Computed values

Compound, Space group, Method, Result
Na4Ca2SiP4, #9, r²SCAN shifted to the HSE06 gap, refractive index at 589 nm (at 34° from a) 2.84; refractive index at 589 nm (at 36° from c) 2.87; refractive index at 589 nm (along b) 2.93
Nb2Co2GaSb, I-42d, r²SCAN shifted to the HSE06 gap, refractive index at 589 nm (across c) 6.47; refractive index at 589 nm (along c) 6.39
Sr2BN2Cl, #62, r²SCAN shifted to the HSE06 gap, refractive index at 589 nm (along a) 1.85; refractive index at 589 nm (along b) 1.82; refractive index at 589 nm (along c) 1.97
SrLuCuTe3, #63, r²SCAN+rVV10 shifted to the HSE06 gap, refractive index at 589 nm (along a) 3.27; refractive index at 589 nm (along b) 3.24; refractive index at 589 nm (along c) 3.26
BiTiTaO6, #163, r²SCAN shifted to the HSE06 gap+SOC, refractive index at 589 nm (across c) 2.48; refractive index at 589 nm (along c) 2.45
RhP3O9, P-1, r²SCAN shifted to the HSE06 gap, refractive index at 589 nm (along b) 1.63; refractive index at 589 nm (at 20° from c) 1.70; refractive index at 589 nm (at 16° from a) 1.72
HgZnCr2O8, P-3m1, r²SCAN shifted to the HSE06 gap, refractive index at 589 nm (across c) 2.39; refractive index at 589 nm (along c) 2.30
Li2AgPaS4, #10, r²SCAN shifted to the HSE06 gap, refractive index at 589 nm (at 30° from c) 2.78; refractive index at 589 nm (along b) 3.14; refractive index at 589 nm (at 13° from a) 3.39
C15H21NO2, #2, r²SCAN+rVV10 shifted to the HSE06 gap, refractive index at 589 nm (at 44° from b) 1.59; refractive index at 589 nm (at 39° from a) 1.74; refractive index at 589 nm (at 39° from c) 1.79
CaCuCrSe3, #11, r²SCAN shifted to the HSE06 gap, refractive index at 589 nm (at 7° from a) 3.42; refractive index at 589 nm (along b) 3.76; refractive index at 589 nm (nearly perpendicular to the ab plane) 3.96
C10H8F3LiN4O, #2, r²SCAN+rVV10 shifted to the HSE06 gap, refractive index at 589 nm (at 29° from c) 1.49; refractive index at 589 nm (at 39° from b) 1.78; refractive index at 589 nm (at 45° from a) 1.82
GdTbO2Se, #156, r²SCAN shifted to the HSE06 gap, refractive index at 589 nm (across c) 2.31; refractive index at 589 nm (along c) 2.35